Computed values

At the PET-OMAD-S (machine-learned potential) level, TiPt2Al5 [I4/mmm] (+1.2% uniaxial strain along [100]) shows an energy relative to the unstrained cell of 0.890 meV/atom and a uniaxial stress, positive in tension of 1.665 GPa.
According to GGA-PBEsol, lead metastannate (PbSnO3) [I4/mcm] (+1.5% biaxial strain in the (001) plane, other dimensions held) has an energy relative to the unstrained cell of 6.017 meV/atom and a mean in-plane stress, positive in tension of 4.806 GPa.